DFT results

ZrTa3C4 in Cmmm
functional: SOGGA
cell volume V (16 atoms): 180.3 Å³

ordered Ge₀.₇₅Si₀.₂₅ in P-4m2
functional: DFT (PBE)
cell volume V (4 atoms): 92.32 Å³
volume per atom: 23.08 Å³

Dy₂PtAu₃In₂ intermetallic in R3m
functional: DFT (PBE)
cell volume V (hexagonal axes, 24 atoms): 505.2 Å³

potassium silver arsenide (K₃Ag₃As₂) in R-3m
functional: PET-OMat-S (machine-learned potential)
cell volume V (hexagonal axes, 24 atoms): 695.7 Å³

monoclinic digallium trisulfide in Cc
functional: DFT (PBEsol)
cell volume V: 424.7 Å³
number of atoms in the cell: 20
volume per atom: 21.23 Å³

MnAsO2F in Pmn21
functional: r2SCAN+U
cell volume V (10 atoms): 145.5 Å³

HgCd3Cl4F4 in P-3m1
functional: HSE06+D3
cell volume V (12 atoms): 225.4 Å³

Hg₃SeTe₂ in Cc
functional: Stillinger-Weber (force field)
cell volume V: 762.0 Å³
number of formula units Z: 4

sodium trifluoromanganate in Pm-3m
functional: r2SCAN+U
cell volume V (Z = 1): 70.85 Å³

tetraboron carbide in Cm
functional: DFT (r2SCAN)
cell volume V: 216.3 Å³
number of atoms in the cell: 30

C₆H₁₂N₆O₉Pb in P-1
functional: r2SCAN+rVV10
cell volume V: 654.8 Å³
number of atoms in the cell: 68

MgRhIn in P42/mmc
functional: DFT (r2SCAN)
cell volume V: 121.3 Å³
number of formula units Z: 2
volume per atom: 20.22 Å³

ZnB₆N₆ in P-62m
functional: DFT (r2SCAN)
cell volume V (Z = 6): 890.8 Å³

lithium europium aluminum oxide (LiEu₂AlO₄) in P2₁/m
functional: DFT (PBE)
cell volume V (16 atoms): 209.8 Å³

magnesium copper germanide (Mg₂Cu₃Ge) in R-3m
functional: r2SCAN+SOC
cell volume V (hexagonal axes): 261.3 Å³
number of formula units Z: 3

barium monoferrite in P-31m
functional: DFT (PBE)
cell volume V: 221.2 Å³
number of atoms in the cell: 14